Computed values

Task: estimate the r²SCAN result for K2Be3Se4 (P2/c).
Answer: energy of formation -1.12 eV/atom

Q: What does PET-MAD-S 1.6 (machine-learned potential) give for B4 magnesium selenide?
A: The volume is 26.4 Å³/atom.

Task: estimate the r²SCAN result for the 193Ir Mössbauer spectrum of Ti3IrAl2C (Fd-3m).
Answer: isomer shift against Ir metal (Ir) 1.19 mm/s

Q: What does r²SCAN give for the 121Sb Mössbauer spectrum of Y2IrSb (Amm2)?
A: The isomer shift against InSb (Sb) is 1.84 mm/s, the quadrupole coupling (Sb) is 4.61 mm/s, the field gradient Vzz (Sb) is -10.5 ×10²¹ V/m² and the field gradient's asymmetry (Sb) is 0.13.

Task: estimate the r²SCAN result for Zr2N (R-3m).
Answer: absorption of a small sphere in water (400 to 700 nm) 17 μm²/μm³ and absorption of a small sphere in water (700 to 1350 nm) 6.1 μm²/μm³

Q: What does r2SCAN+rVV10 give for C32H30CoN2O10 (P-1)?
A: The elastic constant (C11) is 25.4 GPa, the elastic constant (C12) is 12.9 GPa, the elastic constant (C13) is 12.6 GPa, the elastic constant (C22) is 19.2 GPa, the elastic constant (C23) is 17.9 GPa and the elastic constant (C33) is 60.6 GPa.

Q: What does r2SCAN+U give for CaCu3Fe2Sb2O12 (Pn-3)?
A: The highest phonon frequency is 706 cm-1, the mean phonon frequency is 358 cm-1, the Debye temperature of the mean phonon frequency is 687 K, the widest phonon gap is 40 cm-1, the zero point energy is 66.6 meV/atom and the isochoric specific heat at 298 K is 0.491 J/(g K).

Q: What does r2SCAN+rVV10 give for melt-quenched amorphous Ag0.17As0.33S0.5 (remark: a learned potential made the glass; its conductivities tend to be high)?
A: The Cahill-Pohl minimum thermal conductivity at 300 K is 0.41 W/(m K), the Cahill-Pohl minimum thermal conductivity at high temperature is 0.43 W/(m K), the longitudinal speed of sound is 3.03 km/s and the transverse speed of sound is 1.58 km/s.

Task: estimate the r2SCAN+rVV10 result for the (100) surface of cubic Cs3Sb (Fm-3m) (ending in half a plane of Cs over CsSb) (remark: The ionisation energy lies outside the usual range, so it may be wrong).
Answer: computed gap at face 0.00 eV

Q: What does r2SCAN+U give for Sr5Ti4MoO15 (Cmmm)?
A: The elastic constant (C44) is 107 GPa, the elastic constant (C55) is 110 GPa and the elastic constant (C66) is 118 GPa.

Task: estimate the r²SCAN result for SrMn7N10 (Pc).
Answer: states at the Fermi level 0.17 per eV per atom

Task: estimate the r²SCAN result for W3Mo (Cm).
Answer: shear modulus 153 GPa, Young's modulus 395 GPa, Poisson ratio 0.29, density 17 g/cm³, hydrostatic bulk modulus 309 GPa and universal anisotropy index 0.06

Q: What does r²SCAN give for LiSmSn2 (Cmcm)?
A: The field gradient Vzz (Li) is 0.05 ×10²¹ V/m², the field gradient's asymmetry (Li) is 0.18, the quadrupole coupling size (Li) is 0.044 MHz and the highest NQR line (Li) is 0.022 MHz.

Q: What does r²SCAN give for RbErO2 (R-3m)?
A: The strongest infrared line is 240 cm-1, the strongest infrared line's intensity is 1862 km/mol, the total infrared intensity is 2473 km/mol and the highest polar longitudinal frequency is 507 cm-1.

Q: What does r²SCAN give for strontium peroxide (SrO2) (Pa-3)?
A: The hole mass (harmonic mean over directions) is 1.681 m_e.

Q: What does r²SCAN give for the Sn6SiO8(11-20) surface (P63mc) (terminated by 2 Sn, with O beneath, from the bulk band edges)?
A: The surface ionization energy is 5.49 eV.

Q: What does r2SCAN+rVV10 and r2SCAN give for Cs2Pd3S4 (Fmmm)?
A: The hole Frohlich coupling is 2.29, the hole polaron binding is 31 meV, the hole polaron mass is 2.8 m_e and the mean longitudinal polar phonon is 13 meV.

Q: What does r2SCAN and r2SCAN+rVV10 give for Ag2CdSiSe4 (I-42m) (remark: signs depend on the cell's orientation)?
A: The electrons' part of the Pockels coefficient (r63) is 1.62 pm/V and the electrons' part of the Pockels coefficient (r41) is 1.59 pm/V.

Task: estimate the r²SCAN result for lithium hexafluoroplatinate(IV) (Li2PtF6) (P42/mnm).
Answer: hole mass (in the ab plane) 7.3 m_e

Q: What does r²SCAN give for vanadium aluminum carbide MAX phase?
A: The states at the Fermi level is 0.59 per eV per atom.

Q: What does r2SCAN+rVV10 give for Tl3UNp2Te6 (C2/m)?
A: The energy above hull is 0.0 meV/atom, the cohesive energy is 4.12 eV/atom, the density is 8.10 g/cm³ and the formation energy with spin-orbit coupling is -0.851 eV/atom.

Task: estimate the r²SCAN result for Y2NiPd (P21/m).
Answer: field gradient Vzz (Ni) -2.46 ×10²¹ V/m², field gradient's asymmetry (Ni) 0.85, quadrupole coupling size (Ni) 9.65 MHz, highest NQR line (Ni) 5.37 MHz, field gradient Vzz (Pd) -7.27 ×10²¹ V/m² and field gradient's asymmetry (Pd) 0.25

Q: What does r²SCAN give for SrY3Fe (Pm-3m)?
A: The plasma frequency is 2.94 eV, the rms Fermi velocity is 3.85 ×10⁵ m/s, the resistivity times mean free path is 22.6 ×10⁻¹⁶ Ω m² and the spin polarisation of current is 20 %.

Q: What does r2SCAN with HSE06 band edges give for Zn on N's site in MgZn2N2 (P-3m1) (remark: further charges may be stable)?
A: The unpaired electrons (charge +3) is 0.00 and the unpaired electrons (charge +2) is 1.

Task: estimate the PET-OMat-S (machine-learned potential) result for MgSn4Se5 (R-3m).
Answer: bulk modulus 49 GPa

Task: estimate the MACE-MPA-0 (machine-learned potential) result for LaNi2PC (Cmcm).
Answer: lowest optical phonon at the zone centre (negative if imaginary) 94.44 cm⁻¹

Task: estimate the r²SCAN result for Mn2Ni9As (P4/mmm).
Answer: elastic constant (C11) 266 GPa, elastic constant (C12) 154 GPa, elastic constant (C13) 150 GPa, elastic constant (C33) 263 GPa, elastic constant (C44) 120 GPa and elastic constant (C66) 127 GPa

Task: estimate the r²SCAN result for Sr2CaOsO6 (P21/c).
Answer: net moment 0.00 μB/atom

Q: What does PBEsol+DMFT at 600 K with a fixed double counting give for K4V7CuAs8 (C2) (double counting: fixed, bands: pbesol, kelvin: 600)?
A: The magnetic ions' share of the states at the poorer edge of the gap by DMFT, taken as 0 if there is no gap or a wide band sets it is 0.00 %.

Task: estimate the HSE result for a randomly mixed alloy of (BaxSr1−x)2SiO4 (x = 0.875) (Pnma).
Answer: gaps to the conduction edge at other points (near k = (0, 0.22, 0.18)) 6.80 eV

Task: estimate the r²SCAN result for the (110) surface of VAgAl2 (P4/mmm) (3.9 Å film).
Answer: work function 4.19 eV

Q: What does mBEEF give for Hg2GeSiSb4 (I-4)?
A: The volume is 30.4 Å³/atom.